1. indium gold arsenide (In₄AuAs₅) in Imm2, No. 44: r2SCAN density 6.193 g cm⁻³, mean distance to the closest neighbouring atom 2.591 Å, lattice parameter along the a axis 4.309 Å, b lattice parameter 21.43 Å, c lattice constant 5.987 Å, average nearest-neighbor distance around As (CN = 4) 2.621 Å
2. chromium manganese rhodium silicide (CrMnRhSi) in F4̄3m, No. 216: r2SCAN density 7.74 g cm⁻³
3. As₁₈Ge₄₆Se₃₆ glass: r²SCAN+rVV10 (remark: a learned potential made the glass) density 4.780 g cm⁻³, E 34.414 GPa, average CN 3.097, average bond length d_avg 2.460 Å, ΔE_form -0.044 eV per atom
4. yttrium copper telluride (YCuTe₂) in P3m1, No. 156: r2SCAN density 6.00 g cm⁻³, E_hull (compound itself excluded from the hull) 31 meV atom⁻¹, E_coh per atom 4.20 eV per atom
5. zirconium gallium zinc carbide (Zr₄GaZnC₂) in P6̄m2, No. 187: PBEsol density 6.555 g cm⁻³, mean distance to the closest neighbouring atom 2.451 Å, lattice parameter along the a axis 3.288 Å, c lattice constant 14.18 Å, Zn-site bond length averaged over the 12 nearest neighbours 3.134 Å
6. amorphous Al76Hf17Si7 oxynitride with 8% N: r²SCAN+rVV10 (remark: a learned potential made the glass) density 4.556 g cm⁻³, E 165.697 GPa, avg. CN of cations 4.865, average bond length d_avg 1.877 Å, ΔE_form -3.115 eV per atom
7. BaCuTe₂Se₄ in I4̄2m, No. 121: r²SCAN+rVV10 density 5.88 g cm⁻³
8. barium palladium phosphide (BaPd₂P₂) in P4/mmm, No. 123: r2SCAN density 6.538 g cm⁻³, mean distance to the closest neighbouring atom 2.620 Å, lattice parameter along the a axis 4.269 Å, c lattice constant 5.743 Å, Ba-site bond length averaged over the 16 nearest neighbours 3.517 Å; vs experiment: a = 4.256, c = 5.647 Å (CeMg2Si2 type, powder)
9. uranium rhenium boride (UReB₄) in Cmmm, No. 65: PBEsol density 12.89 g cm⁻³, mean distance to the closest neighbouring atom 1.967 Å, lattice parameter along the a axis 7.258 Å, b lattice parameter 9.291 Å, c lattice constant 3.571 Å, Re-site bond length averaged over the 10 nearest neighbours 2.351 Å
10. silver metaborate in C2/m, No. 12: r2SCAN (remark: elastically unstable) density 5.10 g cm⁻³
11. strontium niobium vanadium oxide (Sr₄NbVO₈) in Cmmm, No. 65: r²SCAN+U density 5.25 g cm⁻³
12. CsMoBr6 in R-3m: r²SCAN+U+rVV10 density 4.44 g cm⁻³, E_hull (compound itself excluded from the hull) 116 meV atom⁻¹